formula & symmetry & theory & result \\
\hline
As4 Cd1 Pa2 & I$\bar{4}$2d & r²SCAN+rVV10 & volume of the conventional unit cell (28 atoms) 629.7 Å³ \\
In2PAs & Pmn21 & GGA-PBE & volume of the conventional unit cell (8 atoms) 222.5 Å³ \\
Li1 Na1 Nb2 O6 & R3 & DFT-LDA & volume of the conventional unit cell (hexagonal axes) 343.8 Å³; number of formula units Z 3 \\
C1 S2 Sn2 & I4/mmm & DFT-LDA & volume of the conventional unit cell 173.4 Å³; number of formula units Z 2; volume per atom 17.34 Å³ \\